At the r²SCAN level, Zn$_{4}$B$_{6}$O$_{12}$Se [I$\bar{4}$3m] shows a B quadrupolar coupling constant C$_{Q}$ (absolute value) of 0.136 MHz, a maximum boron nuclear quadrupole resonance (NQR) frequency of 0.068 MHz, a principal component of the electric field gradient at the oxygen site of -9.63 ×10²¹ V/m², an O quadrupolar asymmetry parameter η$_{Q}$ of 0.85, an O quadrupolar coupling constant C$_{Q}$ (absolute value) of 5.96 MHz and a maximum oxygen nuclear quadrupole resonance (NQR) frequency of 1.62 MHz.

At the HSE level, the O 1s XPS peak of orthorhombic barium metaniobate [C222$_{1}$] shows a binding energy with respect to the top of the valence band of 526.24 eV.

According to r²SCAN, Ir$_{5}$Sc$_{4}$Ca [P4/mmm] has a density of states at the Fermi energy including spin-orbit interaction of 0.25 per eV per atom and a cohesive energy with SOC of 5.93 eV atom⁻¹.

According to r²SCAN+rVV10, a La$_{3}$NaTe$_{4}$(0001) slab [P6$_{3}$/mmc] has an E$_{surf}$ of 0.38 J m-2.

According to r²SCAN, NbCa$_{3}$O$_{6}$ [P2$_{1}$/c] has a total magnetic moment per atom of 0.10 μ_B/atom.

According to r²SCAN with HSE06 band edges, a native silicon interstitial ($\mathrm{Si_{i}}$) in BaSiN$_{2}$ [Cmce] (in the growth that favours it most) (remark: further charges may be stable) has a ΔE$_{f}$(q = +1) with the Fermi energy at the VBM of 4.01 eV and a ΔE$_{f}$(q = 0) with the Fermi energy at the VBM of 6.59 eV.

According to r²SCAN, SnIrCoTi [F$\bar{4}$3m] has a magnitude of the spin contribution to the cobalt magnetic moment in the presence of SOC of 1.71 μB, a magnitude of the spin contribution to the iridium magnetic moment in the presence of SOC of 0.21 μB and a total m$_{s}$ (with SOC) of 1.99 μB per formula unit.

According to r²SCAN, ZrY$_{2}$LaN$_{4}$ [P2/m] has a C$_{44}$ of 124 GPa, a C$_{55}$ of 116 GPa, a C$_{66}$ of 116 GPa, a C$_{15}$ of -7.6 GPa, a C$_{25}$ of 5.9 GPa and a C$_{35}$ of -1.7 GPa.

According to r²SCAN, AgNaAs$_{2}$ [Pna2$_{1}$] has a heat of formation of -0.21 eV atom⁻¹.

According to r²SCAN+rVV10, Os-189 Moessbauer spectrometry of OsBrCl$_{4}$ [P$\bar{1}$] has an Os Mössbauer isomer shift with respect to the ¹⁸⁹Ir source of 0.28 mm/s.

At the r²SCAN level, Al$_{2}$NiMn [P4/mmm] shows a mean atomic volume of 12.7 Å3/atom.

According to r²SCAN, AuPd$_{2}$ [I4/mmm] has a CIELAB lightness of 84, a colour parameter a* of 0.00, a b* coordinate in CIELAB colour space of 6 and a CIELAB chroma C* of 6.

At the r²SCANh level, AlCdCsP$_{2}$ [Cccm] shows an optical dielectric constant of 6.09, a lowest zone-center optical phonon frequency of 14 1/cm and a highest phonon frequency at Γ with the non-analytical term correction of 417 1/cm.

According to r²SCAN+rVV10 with HSE06 band edges, the cubic C(110)/AlN(11$\bar{2}$0) interface has a valence-band offset (C minus AlN) of 2.13 eV and a conduction-band offset (C minus AlN) of 1.79 eV.

According to r²SCAN, ZnMgBa$_{6}$ [I4/mmm] has an ω$_{p}$ of 1.59 eV, a √⟨v_F²⟩ of 2.51 ×10⁵ m/s, a bulk resistivity × electron mean free path of 52.5 ×10⁻¹⁶ Ω m², a lowest plasma frequency ω$_{p}$ of 1.33 eV, a Drude plasma energy (maximum over directions) of 1.71 eV and a product of bulk resistivity and mean free path (ρ$_{0λ}$) along the optimal axis of 44.6 ×10⁻¹⁶ Ω m².

At the r²SCAN+rVV10 shifted to the HSE06 gap level, Rb2Ca2SbP [P4mm] shows a static index of refraction (electronic only) of 2.39, an optical dielectric constant of 5.72, a RI at 589 nm of 2.78, a double refraction at long wavelengths of 0.003, a double refraction for 589 nm light of 0.034 and a direct absorption edge (α = 1 μm⁻¹) of 2.34 eV.